Computed values

Q: What does r²SCAN+U give for CrMoF6 (P321, no. 150)?
A: The net magnetic moment is 0.00 μB/formula unit.

Task: estimate the r2SCAN result for Rb7La2Co3 (R-3m, no. 166).
Answer: magnetic moment per formula unit 3.22 μB

Task: estimate the r²SCAN+rVV10 result for RhCl4F6 (P21/c).
Answer: net moment 0.00 μB/formula unit

Task: estimate the r2SCAN result for Sc5MoN6 (C2/m, no. 12).
Answer: total magnetic moment 0.00 μB per formula unit

Q: What does PBEsol give for Co3Ag (Pmmn, no. 59) (remark: another spin order may be lower)?
A: The total spin moment per formula unit is 5.28 μB.

Q: What does PBE+U give for BaYMnO4 (Pnma, no. 62)?
A: The magnetic moment per formula unit is 0.00 μB.

Task: estimate the r²SCAN+U result for Bi2FeSbO8 (Cmmm, no. 65).
Answer: magnetic moment 4.18 μB per formula unit

Task: estimate the PBEsol result for Li2Ti3O6 (Fddd, no. 70).
Answer: net moment per formula unit 0.00 μB

Task: estimate the r2SCAN result for Hf7TiO16 (P-4m2, no. 115).
Answer: magnetic moment per formula unit 0.00 μB

Q: What does r²SCAN+rVV10 give for K2(NO3)(N3) (Amm2, no. 38)?
A: The net magnetic moment is 0.00 μB/formula unit.

Task: estimate the r2SCAN result for K2Ba2GaGe2 (Pmmn).
Answer: total magnetic moment per formula unit 0.00 μB

Q: What does HSE12s give for MgAg2Mn2O6 (R-3, no. 148)?
A: The total magnetic moment is 6.00 μB/formula unit.

Task: estimate the PBE result for GdMoN2S (Cmcm, no. 63).
Answer: total magnetic moment 0.00 μB/formula unit

Task: estimate the PBEsol result for AlFe2Co3 (P-3m1, no. 164).
Answer: magnetic moment 9.58 μB/formula unit

Task: estimate the r2SCAN result for Cu2TeBr (I-42d, no. 122).
Answer: total moment μ_tot 0.00 μB per formula unit

Q: What does HSE06+D3 give for Cu2GeO4 (I41/a, no. 88)?
A: The total magnetic moment is 0.00 μB/formula unit.